First-principles data

ordered Cd0.75Hg0.25S0.75Te0.25 (No. 160) by r2SCAN meta-GGA → min. optical phonon freq. at Γ (imag. as negative) 26.65 1/cm
ordered Cs0.5K1.5AuBi (No. 6) by r2SCAN meta-GGA → mean separation ⟨d⟩ between cesium and its 2 closest neighbors 3.676 Å, mean separation ⟨d⟩ between potassium and its 2 closest neighbors 3.524 Å
kesterite-type Ag2ZnGeSe4 by r2SCAN meta-GGA → ω_max 274 1/cm, maximum longitudinal phonon frequency at the Gamma point 273 1/cm, mean vibrational frequency 135 1/cm, θD (from mean phonon frequency) 258 K, largest phonon band gap 41 1/cm, zero-point energy (ZPE) 25.0 meV per atom
As5 B2 Ga3 (No. 119) by PET-MAD-S 1.6 (machine-learned potential) → V/N 18.8 A^3/atom
Ba2 N2 Te1 (No. 12) by r2SCAN+rVV10 → abs(m_spin) on N (SOC) 0.23 μ_B
CaGeO3 wollastonite (P-1) by r2SCAN meta-GGA → average total dielectric constant (electronic + ionic) 7.6, average polar phonon energy 63 meV, mean energy of the phonon modes ⟨Eph⟩ 46 meV [experimental value: CaGeO3 (perovskite, Pnma): static permittivity = 25 (approximate, decompressed high-pressure phase, infrared reflectivity)]
B2 Ca1 Mn1 O6 (No. 148) by r2SCAN+U → C15 -19.7 GPa
ordered In0.5Ga0.125Al0.375Sb (No. 115) by TASK → calculated Eg 1.09 eV
Ca3 Cr1 N4 (No. 62), hole transport by r2SCAN + SOC → thermoelectric power (TEP) at 900 K with doping of 1e+18 per cubic centimetre 734 uV/K, thermoelectric power (TEP) at 900 K with doping of 1e+19 per cubic centimetre 535 uV/K, thermoelectric power (TEP) at 900 K with doping of 1e+20 per cubic centimetre 338 uV/K, thermoelectric power (TEP) at 900 K with doping of 1e+21 per cubic centimetre 152 uV/K
La1 Rh1 (No. 194) by r2SCAN meta-GGA → ωp 3.15 eV, rms electron group velocity at EF 5.40 ×10⁵ m/s, ρλ 28.4 ×10⁻¹⁶ Ω m², ħω_p,min 3.09 eV, maximum Drude plasma frequency 3.17 eV, ρλ product along the best axis 27.8 ×10⁻¹⁶ Ω m²
Ba2 O5 Sc2 (No. 12) by DFT (PBEsol) → energy at which optical absorption first reaches 10 per micrometre 4.325 eV, R at 589 nm 13.89 %, refractive index n (λ = 589 nm) 2.188, imaginary part of the refractive index at 589 nm 0.000, refractive index n (λ = 193 nm) 2.266, imaginary part of the refractive index at 193 nm 1.321
F2 O1 Pb2 (No. 137) by r2SCAN meta-GGA → dimensionless Fröhlich coupling strength for electrons 2.87, polaron binding energy for electrons 117 meV, electron polaron effective mass 0.97 m_0, average ħω_LO 39 meV
VP3O9 (Cc) by r2SCAN+U → compression modulus 59 GPa
Co9 La1 Si4 (No. 140) by r2SCAN meta-GGA → compression modulus 191 GPa
C4H20MnN4Te2 (No. 15) by r2SCAN+rVV10 → G 5.2 GPa, Young's modulus 13.9 GPa, Poisson's ratio 0.33, density ρ 2.37 g/cm3, modulus of hydrostatic compression 13.6 GPa, elastic anisotropy index Aᵁ 5.9
As2OS2 (P4/nmm) by r2SCAN+D3(BJ) → E_form -0.33 eV/atom
Co1 Cu4 Nb1 (No. 216), -3% equibiaxial strain in (001) by HSEsol (remark: doubtful: the average over energy may be far from the value at the Fermi level itself, and can even change the other way) → N(E) within ~0.2 eV of EF 0.178 states/eV per atom
Ag1 Cu1 Ga1 In1 Te4 (No. 82) by r2SCAN+rVV10 → compression modulus 51 GPa
Ga2 N3 Y1 (No. 36) by r2SCAN meta-GGA → calculated Eg 2.85 eV
Ge2 N1 Sc2 V2 (No. 139) by r2SCAN meta-GGA → average Bader charge of Sc 1.57 e, average Bader charge of V 1.10 e, average Bader charge of Ge -1.76 e, average Bader charge of N -1.83 e
F13 Na5 Zr2 (No. 12) by r2SCAN meta-GGA → 1D u_rms(Na) at 0 K 0.068 Å, 1D u_rms(Zr) at 0 K 0.036 Å, 1D u_rms(F) at 0 K 0.067 Å
AgCd2GaS4 (Pmn21) by r2SCAN meta-GGA → maximum directional lattice thermal conductivity at 300 K from the Boltzmann transport equation with r2SCAN 2.11 W/m-K
Co3 Fe1 (No. 139) by r2SCAN meta-GGA → reflectance dip wavelength 420 nm, reflectivity at the dip wavelength 53 %
LaWN3 (C2/c) by r2SCAN meta-GGA → average QTAIM atomic volume of La 19.5 Å^3, average QTAIM atomic volume of W 12.7 Å^3, average QTAIM atomic volume of N 16.9 Å^3
In1 Mg2 Zn2 (No. 127) by r2SCAN meta-GGA → luminous transmittance of a 10 nm thick film 20 %, bandwidth of hyperbolic dispersion 0.00 eV, mean interband ε″ (800–2500 nm) 50
silver orthophosphate (No. 121), electrons as charge carriers by r2SCAN + SOC (remark: The undoped crystal's own electrons and holes change the coefficient by 10 μV/K or more up to 10¹⁸ per cm³ at 600 K and up to 10¹⁹ at 900 K, and the second set's often at heavier doping and lower temperature too. Those values hang on the gap, and on giving electrons and holes the same relaxation time. r2SCAN usually makes a gap too narrow. HSE06 gives these bands a gap of 1.64 eV) → thermoelectric power (TEP) at 600 K with doping of 1e+18 per cubic centimetre -274 uV/K, thermoelectric power (TEP) at 600 K with doping of 1e+19 per cubic centimetre -264 uV/K, thermoelectric power (TEP) at 600 K with doping of 1e+20 per cubic centimetre -106 uV/K
BTO (No. 20), K incorporated on the Ba sublattice, growth environment most conducive to this defect, lattice site 8c (0.01, 0.33, 0.1) by r2SCAN with HSE06 band edges → charge-state +1 formation energy (EF at the VB maximum) 0.36 eV, charge-state -1 formation energy (EF at the VB maximum) 1.87 eV
Ga1 Ir1 Zn2 (No. 194) by r2SCAN meta-GGA → reflectance dip wavelength 670 nm, reflectivity at the dip wavelength 39 %
ZrPtS4 (P2/m), +1% uniaxial strain along [001] by rSCAN → conduction-band effective mass 0.45 m_0
BaPdGaAl (R3m) by r2SCAN meta-GGA → V/N 24.9 A^3/atom
KMgIrH6 (P3m1) by r2SCAN meta-GGA → calculated Eg 4.01 eV
LiVSe2 (R3m), (11-20) surface, 13.4 Å film by DFT-LDA → calculated direct gap Eg,dir 0.356 eV